First-principles data

compound	symmetry	functional	remark	ΔEf [eV/atom]	experiment
Mg3TiO2(BO3)2	Pmc2_1, #26	r2SCAN+rVV10	-	-3.0	-
LaNiAl	P2_1/c, #14	r²SCAN	-	-0.5	-
Sn4Pb2S3Te3	P2/m, #10	LDA	doubtful: it includes the strain energy of another functional's geometry	-0.3	-
NbPt	P2/m, #10	GGA-PBEsol	-	-0.7	-
LaLuSe3	P21/m	r2SCAN+rVV10	-	-2.2	-
LiHgPb2	P4/mmm, #123	r²SCAN	-	-0.2	-
LuSc3Zn2In2	I4mm, #107	PET-OMAD-S (machine-learned potential)	-	-0.4	-
Cd2Hf3O8	C2/m, #12	r²SCAN	-	-2.9	-
cubic KY3F10	-	r²SCAN	-	-4.3	-
KAuC2	P42/mmc	SevenNet-0 (machine-learned potential)	-	0.1	-
Rb4KAgTe2H2	I4/mmm, #139	PET-MAD-S 1.6 (machine-learned potential)	-	-0.7	-
Sr4Cu	I4/m, #87	r²SCAN	-	0.1	-
Na2ZnSnS4	I-42m, #121	r²SCAN	-	-1.0	-
NaLaZrO4	P4/nmm, #129	GGA-PBEsol	-	-3.1	-
CaPtGa2O5	P2_1/m, #11	r²SCAN	-	-1.9	-
Al2GaP2As	I4mm, #107	MACE-MPA-0 (machine-learned potential)	-	-0.2	-
Nb6Co9Sb8	F-43m, #216	r²SCAN	-	-0.3	-
Ba2Pt4In3Ge	P-4m2, #115	r²SCAN	-	-0.8	-
B4CN2	I41/amd	GGA-PBEsol	-	-0.6	-
BaSr2Ag4	Immm, #71	r²SCAN	-	-0.3	-
NaLiScCl5	C2/c, #15	r2SCAN+rVV10	-	-2.3	-
hexagonal lanthanum sesquioxide	-	r²SCAN	-	-3.7	formation enthalpy = -428.7 kcal/mol, or -3.718 eV/atom (hexagonal, 298.15 K)
SnFe3Ge2	P6/mmm, #191	r²SCAN	-	0.1	-
EuRhF6	P-1	r²SCAN	-	-2.8	-